First-principles data

When a (131) slab of orthorhombic Y$_{3}$Pd$_{3}$InAl$_{2}$ (No. 38) (outermost layer 2 Pd, subsurface 2 Y) is calculated with DFT-r2SCAN, the work function φ is 3.57 eV.